With r²SCAN, we obtain for Fe3Al2Ge (P63/mmc) a magnetic moment of 0.00 Bohr magnetons per atom.
With r²SCAN, we obtain for TbPtP (F-43m) a magnetic moment of 2.00 Bohr magnetons per atom.